r²SCAN predicts that Ag2CuK2PdS4 [Cm, no. 8] (on the lattice of K2Na2CuPdS4) (remark: doubtful: a control may not isolate what it is meant to, or may not be quite as described) has an average nearest-neighbor distance of 2.536 Å and an average first-shell bond length around the Ag site of 2.872 Å.
r²SCAN predicts that ordered W0.5Mo0.5Ru [P4/mmm, no. 123] has an average nearest-neighbor distance of 2.739 Å, a unit-cell parameter a of 2.772 Å, a unit-cell parameter c of 7.653 Å and an average distance from Ru to its 12 nearest neighbors of 2.750 Å.